Computed values

Crystal, Symmetry, Method, V/N [Å³ per atom]
ScS2, P42/nmc, r2SCAN+rVV10, 19.6
C8H4N2Se2, P21/c, HSE06+D3, 12.9
Ta8Ni7B6, R-3, r²SCAN, 12.1
Mg3Cu4Ga4, Immm, r²SCAN, 16.0